Computed values

Cr substituting for Cu in Cu3BiS3 (P212121) (4a (0.06, 0.17, 0.6)) was studied in r2SCAN with HSE06 band edges, where its trap level Et − Ev (2+/+) equals 0.33 eV, its trap depth Ec − Et (2+/+) equals 1.38 eV, its trap level Et − Ev (+/0) equals 0.99 eV, its trap depth Ec − Et (+/0) equals 0.72 eV, its trap level Et − Ev (0/-) equals 1.45 eV and its trap depth Ec − Et (0/-) equals 0.26 eV. Within HSE06, Y on Cd's site in CdInPS (R3m) is found to have a trap level Et − Ev (+/0) of 1.56 eV and a trap depth Ec − Et (+/0) of 0.01 eV. Within r2SCAN with HSE06 band edges, P substituting for Si in HfRu2Si (Fm-3m) is found to have a trap level Et − Ev (+/0) of 0.84 eV and a trap depth Ec − Et (+/0) of 0.00 eV. Al on Si's site in ZnSiSb2 (I-42d) was studied in r2SCAN+rVV10 with HSE06 band edges, where its trap level Et − Ev (0/-) equals 0.01 eV and its trap depth Ec − Et (0/-) equals 1.16 eV.